DFT results

| Formula | Symmetry | Functional | Energy above hull (E_hull) [meV/atom] | Cohesive energy E_c [eV atom⁻¹] | Mass per unit volume [g/cm3] | E_form (SOC) [eV atom⁻¹] |
|---|---|---|---|---|---|---|
| monoclinic PbPdPaSe₃ | P2₁/m, No. 11 | r²SCAN+rVV10 | 74 | 4.76 | 8.29 | -0.971 |